First-principles data

r²SCAN+rVV10 shifted to the HSE06 gap predicts that Rb2ZrBr8 [C2/m] has a refractive index at long wavelengths of 1.90, an electronic permittivity of 3.61, a refractive index at 589 nm of 2.03, a birefringence at long wavelengths of 0.481, a birefringence at 589 nm of 0.668 and an onset of direct absorption at 1 per μm of 3.20 eV.

r²SCAN predicts that cubic MgZnGe [F-43m] (remark: without LO-TO splitting) has a highest zone-center phonon of 235 cm-1.

HSE06 predicts that a defect pair of gallium at the aluminum position and gallium at the aluminum position in wurtzite aluminium nitride has a net spin moment (charge 0) of 0 μB.

r²SCAN gives a (001)-oriented monoclinic Zr6C3N2 surface [C2/m] (a half layer of N termination above 3 Zr) a tensile surface stress averaged over directions of 0.2 N/m.

r²SCAN gives orthorhombic MgZr2N3 [Pnma] a colour CIELAB (L*) of 47, a colour CIELAB (a*) of 39, a colour CIELAB (b*) of 0.00 and a colour CIELAB (C*) of 39.

r²SCAN+rVV10 gives Fd-3m ZrMo2(110) on P4/mmm TaRu(101) a work of separation of 4.76 J/m², a shortest distance across of 2.57 Å and a contact potential of -0.72 eV.

r²SCAN gives tetragonal CaLaZnNbN4 [I-4] a density of 5.51 g/cm³, an energy above competing phases of 72 meV/atom and a cohesive energy of 5.25 eV/atom.

r²SCAN gives non-crystalline Ni0.5B0.4Mo0.1 (remark: a learned potential made the glass) a density of 7.85 g/cm³.

PBEsol gives tetragonal Co6AlGa [P4/mmm] (+1.5% (110) biaxial strain, out-of-plane dimension fixed) a mean distance to the nearest neighbour of 2.490 Å, a shortest distance from Ga to its first shell of neighbours of 2.489 Å and a longest distance from Ga to its first shell of neighbours of 2.596 Å.

r²SCAN gives orthorhombic Y3Os8B6 [Fmmm] a density of 13.3 g/cm³.

r²SCAN predicts that Zr5Ge3 [I4/mcm] has a formation energy of -0.81 eV/atom.

r²SCAN with HSE06's shift gives non-crystalline Ge18S31Sb29Te22 (remark: a learned potential made the glass) a refractive index at 1550 nm of 3.911.

HSE06 + spin-orbit coupling gives the InxAl1−xAs (x = 0.4375)–GaAs1−xSbx (x = 0.75) heterointerface (substrate: InP(001)) an electron barrier from the first layer into the second of 0.0540 eV, a hole barrier from the first layer into the second of -0.948 eV, a calculated first layer's gap of 1.53 eV and a calculated second layer's gap of 0.634 eV.

r²SCAN+rVV10 predicts that monoclinic CdAsBr [P2_1/m] has an energy above hull of 85 meV/atom, a cohesive energy of 2.47 eV/atom and a density of 5.16 g/cm³.

Boltzmann equation in PET-MAD, on a structure that the potential relaxed and DFT didn't gives RuSbTe [P21/c] (temperature: 300) a share of the lattice thermal conductivity that is tunnelling between modes at 300 K by the Boltzmann equation in a learned potential of 0.49 %, a share of the heat-carrying phonons' scattering that is by four-phonon collisions at 300 K by the Boltzmann equation in a learned potential of 3.2 %, a free path beyond which half of the heat is carried at 300 K by the Boltzmann equation in a learned potential of 100.6 nm, a lattice thermal conductivity along a at 300 K by the Boltzmann equation in a learned potential of 18.61 W/(m K), a lattice thermal conductivity along b at 300 K by the Boltzmann equation in a learned potential of 18.73 W/(m K) and a lattice thermal conductivity along c at 300 K by the Boltzmann equation in a learned potential of 18.63 W/(m K).

r²SCAN gives orthorhombic ScZr2Sn [Cmcm] a width of hyperbolic range of 0.00 eV and a mean interband ε2 from 800 to 2500 nm of 40.